La2Sn2O7 (Fd-3m), La 3d core level, reference: fcc lanthanum, in space group 225
functional: r2SCAN
core-level binding energy shift due to initial-state effects: -3.61 eV

Sc₂IrO₆ (P4₂/mnm)
functional: r2SCAN
rms vibrational amplitude of scandium along a single axis at T = 0 K: 0.042 angstrom
rms vibrational amplitude of iridium along a single axis at T = 0 K: 0.025 angstrom
rms vibrational amplitude of oxygen along a single axis at T = 0 K: 0.055 angstrom

orthorhombic LuFeO₃ (Pnma)
functional: r2SCAN+U
Lu phonon band center: 126 cm-1
Fe phonon band center: 261 cm-1
O phonon band center: 424 cm-1

Te₆₀Si₄₀ glass
functional: r2SCAN+rVV10
remark: a learned potential made the glass
harmonic phonon specific heat at 100 K: 0.176 J/g·K
harmonic phonon specific heat at 150 K: 0.213 J/g·K
harmonic phonon specific heat at 200 K: 0.236 J/g·K
harmonic phonon specific heat at 250 K: 0.250 J/g·K
harmonic phonon specific heat at 300 K: 0.259 J/g·K
harmonic phonon specific heat at 400 K: 0.269 J/g·K

Eu₂H₃Cl (P3̄m1)
functional: r2SCAN
phonon free energy Fph(50 K): 89 meV/atom
phonon free energy Fph(100 K): 86 meV/atom
phonon free energy Fph(200 K): 71 meV/atom
phonon free energy Fph(298 K): 50 meV/atom
phonon free energy Fph(600 K): -45 meV/atom
phonon free energy Fph(1000 K): -221 meV/atom

RbK₂AgO (P4/mmm)
functional: r2SCAN+rVV10
energy above hull (E_hull): 115 meV/atom
cohesive energy of the solid: 2.35 eV/atom
density: 3.12 g/cm³

C₁₂H₁₄N₈S₂ (C2/c)
functional: r2SCAN+rVV10
electron effective mass: 4.60 m_e

LaAu₃Zn₅ (P4/mmm)
functional: r2SCAN
enthalpy of formation: -0.4 eV/atom

Li4YSbO6 (C2)
functional: r2SCAN shifted to the HSE06 gap
refractive index at 589 nm approximately along c*: 1.79
n(589 nm) at 4° from the a axis: 1.83
refractive index along the b axis at 589 nm: 1.84

MnFeCoNi(100) slab (I4̄m2), t_film = 3.5 Å
functional: PBEsol
work function: 4.7 eV

Al8C3N4 (R-3m)
functional: r2SCAN with spin–orbit coupling
remark: The undoped crystal's own electrons and holes change the coefficient by 10 μV/K or more up to 10²¹ per cm³ at 300 K, up to 10²¹ at 600 K and up to 10²¹ at 900 K, and the second set's often at heavier doping and lower temperature too. Those values, of which some even have their sign reversed, hang on the overlap, and on giving electrons and holes the same relaxation time. r2SCAN can close a real gap. HSE06 gives these bands no gap
intrinsic S at 300 K: 0 μV/K
intrinsic S at 600 K: -1 μV/K
intrinsic S at 900 K: -3 μV/K

SrYRu2Si2 (P4mm)
functional: r2SCAN
perceptual lightness L*: 70
a* coordinate in CIELAB color space: -1
CIELAB yellow-blue coordinate b*: 4
CIE 1976 a,b chroma: 4

LaScPd₂Si₂ (P3̄m1)
functional: r2SCAN
La 5d orbital occupancy per atom: 2.0
EF-referenced center of mass of the occupied La 5d partial DOS: -2.20 eV
La 4f orbital occupancy per atom: 0.2
EF-referenced center of mass of the occupied La 4f partial DOS: -1.59 eV
Sc 3d orbital occupancy per atom: 1.8
EF-referenced center of mass of the occupied Sc 3d partial DOS: -2.42 eV

SrZrN2 (P4/nmm)
functional: PBEsol
lowest zone-centre optic mode frequency (negative when imaginary): 76.54 cm-1
Tr(κL)/3 at 300 K: 4.495 W/m-K
phonon thermal conductivity κph in the plane normal to c at 300 K: 4.884 W/m-K
lattice thermal conductivity κL along c at 300 K: 3.717 W/m-K
isotopically pure lattice thermal conductivity κ_pure at 300 K, averaged over x, y and z: 4.514 W/m-K

K3Mn2Br3Cl4 (Immm)
functional: r2SCAN+U+rVV10
average Bader charge of K: 0.88 e
average Bader charge of Mn: 1.41 e
average Bader charge of Br: -0.75 e
average Bader charge of Cl: -0.80 e

ordered BiSI₀.₅Cl₀.₅ (P3m1), constrained to the Bi₂Se₂ICl lattice
functional: DD-RSH-CAM
calculated band-gap energy: 1.7 eV

BaMo₃Te₃ (P6₃/m), (Ba_Te + Te_Ba) defect complex, charge: 0
functional: r2SCAN+rVV10
ΔE for site exchange of a nearby atom pair: 4.86 eV

Sr₃Ga₃Ge₂TaO₁₄ (P321)
functional: r2SCAN
remark: signs depend on the cell's orientation
r11 Pockels coefficient: 0.66 pm/V
r41 Pockels coefficient: 0.25 pm/V

Sr₂RhPdAl₄ (Amm2)
functional: r2SCAN
bandwidth of hyperbolic dispersion: 0.00 eV
average interband contribution to Im(ε) in the 800–2500 nm range: 30

YPt₃Ge (P4mm)
functional: r2SCAN+rVV10, from the Fermi surface
⟨ωp⟩: 4.83 eV

CO₂ (carbon dioxide) (P4₂/mnm)
functional: DD-RSH-CAM
calculated min. direct gap: 12.75 eV

LaCu₄In (Cmmm)
functional: r2SCAN
a: 5.200 angstrom
unit-cell parameter b: 9.441 angstrom
unit-cell edge length c: 4.259 angstrom
density: 8.067 g/cm³
mean distance to the closest neighbouring atom: 2.648 angstrom
mean bond length at the In site for 8-fold coordination: 2.734 angstrom

Cr₂WSe₅ (P3m1)
functional: r2SCAN+rVV10
density: 6.95 g/cm³
formation energy with respect to competing phases: 86 meV/atom
cohesive energy of the solid: 4.34 eV/atom

TaNS(0001) slab (R3̄m), S-terminated, with Ta beneath, from the bulk band edges
functional: HSE06
E_vac − E_CBM: 5.4 eV

CsLiMoF₆ (C2)
functional: r2SCAN+U
enthalpy of formation: -3.0 eV/atom

LiBiCdF₆ (P3̄1c)
functional: r2SCAN
average Bader volume of Li: 3.0 Å³
average Bader volume of Bi: 17.6 Å³
average Bader volume of Cd: 14.3 Å³
average Bader volume of F: 15.4 Å³

Na₂CrF₈ (C2/m)
functional: r2SCAN
dNN(Cr–F): 1.73 angstrom
distance between nearest fluorine atoms: 1.99 angstrom
dNN(Na–F): 2.27 angstrom

RuIr₃O₈(101) slab (Immm), Ru-terminated, with O beneath and, on the other side, O-terminated, with IrO₂, O and Ir beneath
functional: r2SCAN
averaged surface energy E_surf: 2.43 J m⁻²
average tensile surface stress (τ11 + τ22)/2: -0.2 N/m

K₂TlPO₄ (Imm2), biaxial ε∥ = +0.75%, (001) plane
functional: r2SCAN
remark: doubtful
electron effective mass: 1.02 m_e

Cr₂GaB (P6₃/mmc)
functional: r2SCAN
enthalpy of formation: 0.0 eV/atom

Sr₃Ir₄Sn₄ (I4̄3m)
functional: r2SCAN
imaginary part of the interband dielectric function at 3 eV: 13
imaginary part of the interband dielectric function at 5 eV: 7.7

1T-niobium(IV) telluride, +1.5% uniaxial deformation along [112̄0]
functional: HSE06+D3(BJ)
lowest zone-centre optic mode frequency (negative when imaginary): 122.2 cm-1